First-principles data

r2SCAN + spin-orbit coupling predicts that conduction electrons in Fe2P-type palladium silicide (remark: The undoped crystal's own electrons and holes change the coefficient by 10 μV/K or more up to 10²¹ per cm³ at 300 K, up to 10²¹ at 600 K and up to 10²¹ at 900 K, and the second set's often at heavier doping and lower temperature too. Those values, of which some even have their sign reversed, hang on the overlap, and on giving electrons and holes the same relaxation time. HSE06 gives these bands no gap) has a Seebeck coefficient at 300 K (doping 1e+18 per cm³) of 5 μV/K, a Seebeck coefficient at 300 K (doping 1e+19 per cm³) of 5 μV/K, a Seebeck coefficient at 300 K (doping 1e+20 per cm³) of 5 μV/K and a Seebeck coefficient at 300 K (doping 1e+21 per cm³) of 6 μV/K.
HSE06 + spin-orbit coupling predicts that electrons in Rb2Pd3S4 (Fmmm) has a Seebeck coefficient at 300 K (doping 1e+18 per cm³) of -608 μV/K, a Seebeck coefficient at 300 K (doping 1e+19 per cm³) of -411 μV/K, a Seebeck coefficient at 300 K (doping 1e+20 per cm³) of -228 μV/K and a Seebeck coefficient at 300 K (doping 1e+21 per cm³) of -82 μV/K.
HSE06 + spin-orbit coupling gives conduction electrons in beta-sodium disulfide (#194) a Seebeck coefficient at 300 K (doping 1e+18 per cm³) of -418 μV/K, a Seebeck coefficient at 300 K (doping 1e+19 per cm³) of -226 μV/K and a Seebeck coefficient at 300 K (doping 1e+20 per cm³) of -76 μV/K.
r2SCAN + spin-orbit coupling predicts that p-type conduction in Al₄SiO₈ (#12) (remark: The holes are so heavy that they may hop rather than move in bands, which the calculation assumes) has a Seebeck coefficient at 300 K (doping 1e+18 per cm³) of 711 μV/K, a Seebeck coefficient at 300 K (doping 1e+19 per cm³) of 512 μV/K, a Seebeck coefficient at 300 K (doping 1e+20 per cm³) of 315 μV/K and a Seebeck coefficient at 300 K (doping 1e+21 per cm³) of 124 μV/K.
HSE06 + spin-orbit coupling gives p-type conduction in ZnInGaSe₄ (#82) a Seebeck coefficient at 300 K (doping 1e+18 per cm³) of 489 μV/K, a Seebeck coefficient at 300 K (doping 1e+19 per cm³) of 300 μV/K, a Seebeck coefficient at 300 K (doping 1e+20 per cm³) of 144 μV/K and a Seebeck coefficient at 300 K (doping 1e+21 per cm³) of 49 μV/K.
r2SCAN + spin-orbit coupling gives p-type conduction in lithium hexafluorobismuthate (#148) (remark: The holes are so heavy that they may hop rather than move in bands, which the calculation assumes) a Seebeck coefficient at 300 K (doping 1e+18 per cm³) of 880 μV/K, a Seebeck coefficient at 300 K (doping 1e+19 per cm³) of 682 μV/K, a Seebeck coefficient at 300 K (doping 1e+20 per cm³) of 484 μV/K and a Seebeck coefficient at 300 K (doping 1e+21 per cm³) of 285 μV/K.
HSE06 + spin-orbit coupling predicts that holes in RbLuSe2 (R-3m) has a Seebeck coefficient at 300 K (doping 1e+18 per cm³) of 432 μV/K, a Seebeck coefficient at 300 K (doping 1e+19 per cm³) of 241 μV/K, a Seebeck coefficient at 300 K (doping 1e+20 per cm³) of 94 μV/K and a Seebeck coefficient at 300 K (doping 1e+21 per cm³) of 31 μV/K.
r2SCAN + spin-orbit coupling gives conduction electrons in LaAgO₂ (#166) a Seebeck coefficient at 300 K (doping 1e+18 per cm³) of -475 μV/K, a Seebeck coefficient at 300 K (doping 1e+19 per cm³) of -282 μV/K, a Seebeck coefficient at 300 K (doping 1e+20 per cm³) of -132 μV/K and a Seebeck coefficient at 300 K (doping 1e+21 per cm³) of -64 μV/K.